Within LDA, CsRbCaClI3 (Imm2) is found to have a volume of 40.6 A^3/atom.

Within r2SCAN, CsPaV2O8 (P-3m1) is found to have a volume of 20.5 A^3/atom.